Calculated properties

We ran r2SCAN+rVV10 with HSE06 band edges on P-4m2 AlGaAs2(112) [zincblende (110)] on F-43m CdTe(110) and found that its valence-band offset (AlGaAs$_2$ minus CdTe) is 0.195 eV and its conduction-band offset (AlGaAs$_2$ minus CdTe) is 0.653 eV. When Pna21 MgSiN2(010) on R-3c Al2O3(01-12) is calculated with r2SCAN+rVV10 with HSE06 band edges, the valence-band offset (MgSiN$_2$ minus Al$_2$O$_3$) is 1.47 eV and the conduction-band offset (MgSiN$_2$ minus Al$_2$O$_3$) is -1.14 eV. We ran r2SCAN+rVV10 with HSE06 band edges on NiF$_2$(100) on a RbBr(100) substrate and found that its valence-band offset (NiF$_2$ minus RbBr) is -1.38 eV and its conduction-band offset (NiF$_2$ minus RbBr) is -0.75 eV. We ran r2SCAN+rVV10 with HSE06 band edges on MgO(100) on a Ca$_2$Ge(100) substrate and found that its valence-band offset (MgO minus Ca$_2$Ge) is -4.41 eV and its conduction-band offset (MgO minus Ca$_2$Ge) is 1.59 eV. When Th$_3$N$_4$(0001) on a SrIn$_2$O$_4$(001) substrate is calculated with r2SCAN+rVV10 with HSE06 band edges, the valence-band offset (Th$_3$N$_4$ minus SrIn$_2$O$_4$) is 2.96 eV and the conduction-band offset (Th$_3$N$_4$ minus SrIn$_2$O$_4$) is 1.71 eV. We ran r2SCAN+rVV10 with HSE06 band edges on Cu$_2$CdSnS$_4$(001) on a CaZrO$_3$(010) substrate and found that its valence-band offset (Cu$_2$CdSnS$_4$ minus CaZrO$_3$) is 1.62 eV and its conduction-band offset (Cu$_2$CdSnS$_4$ minus CaZrO$_3$) is -2.94 eV. When NaCl(100) on a CaTiO$_3$(010) substrate is calculated with r2SCAN+rVV10 with HSE06 band edges, the valence-band offset (NaCl minus CaTiO$_3$) is -0.153 eV and the conduction-band offset (NaCl minus CaTiO$_3$) is 2.61 eV. We ran r2SCAN+rVV10 with HSE06 band edges on AlN(10-10) on a hexagonal GaN(10-10) substrate and found that its valence-band offset (AlN minus GaN) is -0.85 eV and its conduction-band offset (AlN minus GaN) is 1.59 eV. Experimentally, the interface of GaN with AlN has a conduction band offset of 2.05 eV (in size, (0001) face). Experimentally, the interface of GaN with AlN (wurtzite) has a valence band offset of 0.57 eV (in size, film, AlN grown on GaN, strained). When F-43m TmNiSb(110) on P21/m ZrSe3(001) is calculated with r2SCAN+rVV10 with HSE06 band edges (remark: 4f levels left out), the valence-band offset (TmNiSb minus ZrSe$_3$) is 0.80 eV and the conduction-band offset (TmNiSb minus ZrSe$_3$) is 0.23 eV. When cubic CdSe(110) on a CuGaTe$_2$(110) substrate is calculated with r2SCAN+rVV10 with dielectric-dependent hybrid r2SCAN band edges, the valence-band offset (CdSe minus CuGaTe$_2$) is -1.37 eV. We ran r2SCAN+rVV10 with HSE06 band edges on AlF$_3$(01-12) on a TaON(100) substrate and found that its valence-band offset (AlF$_3$ minus TaON) is -3.56 eV and its conduction-band offset (AlF$_3$ minus TaON) is 4.11 eV. We ran r2SCAN+rVV10 with dielectric-dependent hybrid r2SCAN band edges on ZnSnP$_2$(110) on a CuGaSe$_2$(110) substrate (remark: not checked against measurements) and found that its valence-band offset (ZnSnP$_2$ minus CuGaSe$_2$) is -0.09 eV and its conduction-band offset (ZnSnP$_2$ minus CuGaSe$_2$) is 0.37 eV.